r²SCAN+rVV10 predicts that Mg12As3N5 (Ia-3d, #230) has a cell volume (Z = 8) of 2570 Å³.

Stillinger-Weber (force field) predicts that Cd2ZnSeTe2 (P3m1, #156) has a unit-cell volume of 357.4 Å³, a number of atoms in the cell of 12 and a volume per atom of 29.78 Å³.

DFT (PBE) predicts that SrBaNb2O6 (Fm-3m, #225) has a conventional cell volume of 547.8 Å³ and a number of atoms in the cell of 40.

MACE-MPA-0 (machine-learned potential) gives TaMoPt4Si6 (Pm) a conventional cell volume (Z = 1) of 180.8 Å³.

DFT (PBEsol) gives V7Ag (Im-3m) a unit cell volume (16 atoms) of 213.7 Å³.

r2SCAN meta-GGA predicts that CsAgTe (P4/nmm, #129) has a unit-cell volume of 216.2 Å³ and a number of formula units Z of 2.

SevenNet-l3i5 (machine-learned potential) gives NiCu6 (C2/m) a unit-cell volume (Z = 2) of 163.0 Å³.

r2SCAN meta-GGA gives MgZn5B2N6 (I4/mmm, #139) a unit cell volume (28 atoms) of 290.7 Å³ and a volume per atom of 10.38 Å³.

DFT (PBE) gives CdSnAsP (I212121, #24) a volume of the unit cell (Z = 4) of 443.8 Å³ and a volume per atom of 27.74 Å³.

DFT (PBE) predicts that Cs3Rb3Br4Cl2 (C2/m) has a unit-cell volume (Z = 2) of 1074 Å³.

r2SCAN meta-GGA predicts that Sr2(O2)F2 (C2/m, #12) has a volume of the conventional unit cell of 180.1 Å³ and a number of formula units Z of 2.

MS-B86bl gives Mo4W5 (P-3m1, #164) a volume of the conventional unit cell of 141.2 Å³ and a number of atoms in the cell of 9.

PBEsol+D3(BJ) predicts that InGaS3 (Cmc21, #36) has a cell volume V of 423.1 Å³, a number of atoms in the cell of 20 and a volume per atom of 21.16 Å³.

r2SCAN meta-GGA gives YOs2SiC (Cmcm, #63) a volume of the conventional unit cell of 303.0 Å³ and a number of atoms in the cell of 20.

DFT (PBEsol) predicts that Cs2Na2MgZnO4 (C2, #5) has a unit-cell volume of 329.3 Å³ and a number of formula units Z of 2.

r2SCAN meta-GGA predicts that Cd4HfGeO8 (C2/m, #12) has a volume of the conventional unit cell (28 atoms) of 377.8 Å³ and a volume per atom of 13.49 Å³.

r2SCAN meta-GGA gives VFeP (Pnma) a cell volume of 135.2 Å³ and a number of atoms in the cell of 12.

r2SCAN meta-GGA gives SrSnTeO6 (P-31c, #163) a conventional cell volume (18 atoms) of 262.8 Å³ and a volume per atom of 14.60 Å³.

r²SCAN+rVV10 gives Cs3LiCe2Se6 (C2/m, #12) a unit cell volume of 782.2 Å³, a number of formula units Z of 2 and a volume per atom of 32.59 Å³.

PET-OMat-S (machine-learned potential) gives spinel cadmium chromium sulfide a unit cell volume of 1098 Å³ and a number of formula units Z of 8.

SCAN+rVV10 predicts that ZrSnC2 (P3m1, #156) has a unit-cell volume of 64.67 Å³, a number of atoms in the cell of 4 and a volume per atom of 16.17 Å³.

r2SCAN meta-GGA gives CdSn3Se4 (P4/mmm, #123) a unit-cell volume (Z = 1) of 210.0 Å³ and a volume per atom of 26.25 Å³.

r²SCAN+rVV10 gives Ag3SnCl7 (Cm, #8) a volume of the conventional unit cell of 525.6 Å³ and a number of atoms in the cell of 22.

DFT (PBEsol) predicts that ferroelectric LiTaO3 (R3c) has a unit cell volume (hexagonal axes) of 315.1 Å³ and a number of atoms in the cell of 30.